Calculated properties

FeVO4 in Cc
functional: r2SCAN+U
largest altermagnetic splitting: 0.58 eV
mean altermagnetic splitting: 0.090 eV
lead of the best altermagnetic order over the best other: 7.5 meV per magnetic atom

Na2Ni2(SO4)3 in C2/c
functional: r2SCAN+U
largest altermagnetic splitting: 0.12 eV
mean altermagnetic splitting: 0.016 eV
lead of the best altermagnetic order over the best other: 0.0 meV per magnetic atom

CuMgO2 in I41/amd
functional: r2SCAN+U
largest altermagnetic splitting: 0.33 eV
mean altermagnetic splitting: 0.057 eV
lead of the best altermagnetic order over the best other: 2.4 meV per magnetic atom

Na4CuNi2MnF12 in Cc
functional: r²SCAN
largest altermagnetic splitting: 0.33 eV
mean altermagnetic splitting: 0.028 eV
lead of the best altermagnetic order over the best other: 8.2 meV per magnetic atom